compound; theory; interface separation energy [J/m2]; shortest interfacial contact distance [Å]; contact potential difference V_CPD [eV]
P63/mmc Pm(0001) on Im-3m Mo(110); r2SCAN+rVV10; 3.33; 2.82; -1.30